orthorhombic CsRbHfWO3(BO3)2 in Pna2_1, No. 33
functional: r²SCAN
cell volume: 827.4 Å³
number of formula units Z: 4
volume per atom: 13.79 Å³

tetragonal titanium molybdenum silicide (TiMoSi) in P4/nmm, No. 129
functional: HSE
cell volume (6 atoms): 91.36 Å³

Li2BiNpSe4 in P2/m
functional: r²SCAN
cell volume (8 atoms): 196.5 Å³

monoclinic magnesium cadmium oxide (Mg5CdO6) in C2/m, No. 12
functional: MACE-MPA-0 (machine-learned potential)
cell volume (24 atoms): 249.2 Å³

rhombohedral zirconium molybdenum nitride (ZrMoN2) in R-3m, No. 166
functional: GGA-PBEsol
cell volume (hexagonal axes): 128.9 Å³
number of formula units Z: 3

trigonal scandium nitride (Sc2N) in P-3m1, No. 164
functional: r²SCAN
cell volume (3 atoms): 48.60 Å³

C54 NbSi2 in Fddd
functional: PET-OMat-S (machine-learned potential)
cell volume (Z = 8): 355.9 Å³

orthorhombic strontium gold silicide (Sr2Au3Si) in Pmm2, No. 25
functional: HSE
cell volume (Z = 1): 149.9 Å³

tetragonal intermetallic Zr2Pd9Cu in P4/mmm, No. 123
functional: r²SCAN
cell volume (Z = 1): 185.4 Å³

IrCoGe2 in P21
functional: MACE-MPA-0 (machine-learned potential)
cell volume (8 atoms): 110.9 Å³

orthorhombic cesium thallium tantalum sulfide (Cs2TlTaS4) in P2_12_12, No. 18
functional: r²SCAN+rVV10
cell volume (Z = 2): 529.1 Å³
volume per atom: 33.07 Å³

monoclinic lutetium gold chromium sulfide (LuAu2CrS4) in C2/c, No. 15
functional: r²SCAN
cell volume: 1414 Å³
number of formula units Z: 8

orthorhombic InB2Sb3 in Imm2, No. 44
functional: GGA-PBE
cell volume: 278.6 Å³
number of atoms in the cell: 12
volume per atom: 23.21 Å³

cubic MgBe3Po4 in P-43m, No. 215
functional: PET-MAD-S 1.6 (machine-learned potential)
cell volume (Z = 1): 222.9 Å³

tetragonal intermetallic Ta6ZnAu in P4/mmm, No. 123
functional: r²SCAN
cell volume: 278.6 Å³
number of atoms in the cell: 16

monoclinic HfSn2GeO8 in P2/m, No. 10
functional: GGA-PBE
cell volume: 144.2 Å³
number of atoms in the cell: 12